{"compound": "InBiTa2O8", "space_group": "I-4, tetragonal", "method": "CHGNet 0.3.0+D3(BJ) (machine-learned potential)", "lowest optical phonon at the zone centre (negative if imaginary) [cm⁻¹]": -78.82}
{"compound": "ordered BeS0.5Se0.5", "space_group": "I-42d, tetragonal", "system": "uniaxially strained by +1.6% along [100]", "method": "GGA-PBEsol", "lowest optical phonon at the zone centre (negative if imaginary) [cm⁻¹]": 156.1, "mean lattice thermal conductivity at 300 K [W/(m K)]": 54.32, "lattice thermal conductivity across the c axis at 300 K [W/(m K)]": 53.21, "lattice thermal conductivity along the c axis at 300 K [W/(m K)]": 56.53, "mean lattice thermal conductivity at 300 K with a single isotope of each element [W/(m K)]": 69.20}
{"compound": "PdAgCu3", "space_group": "C2/c, monoclinic", "method": "EAM (force field)", "lowest optical phonon at the zone centre (negative if imaginary) [cm⁻¹]": 29.98}
{"compound": "Ir4PdPt3", "space_group": "I4/mmm, tetragonal", "method": "GGA-PBEsol", "lowest optical phonon at the zone centre (negative if imaginary) [cm⁻¹]": 76.84}